VCoGa (space group P-62m); r2SCAN; ρλ along the worst axis: 43.4 ×10⁻¹⁶ Ω m²
YNi4GaAl2 (space group R-3m), (11-20) slab, d_slab = 4.0 Å; PBEsol; electronic DOS in a window of about ±0.2 eV centered on the Fermi energy: 0.745 states/eV per atom
NiRh2 (space group Immm), at the lattice parameters of IrRh2; HSE12s; magnetization M: 1.2 μ_B/atom
Er2Cr2C3 (space group C2/m); r2SCAN; total magnetic moment without the 4f contribution: 0.00 μB per formula unit